ordered Sr0.5Ca0.5F2 (R-3m, rhombohedral) / DFT (PBEsol) / volume of the unit cell (hexagonal axes): 262.5 Å³ / number of atoms in the cell: 18 / volume per atom: 14.58 Å³
Zr2NiPt (Pmc21, orthorhombic) / MACE-MPA-0 (machine-learned potential) / volume of the unit cell (Z = 2): 145.8 Å³ / volume per atom: 18.23 Å³
KCa2InBr6 (R3, rhombohedral) / B1WC / volume of the unit cell (hexagonal axes): 1021 Å³ / number of atoms in the cell: 30
TaVSi3C5 (P3m1, trigonal) / DFT (PBEsol) / volume of the unit cell (10 atoms): 112.4 Å³ / volume per atom: 11.24 Å³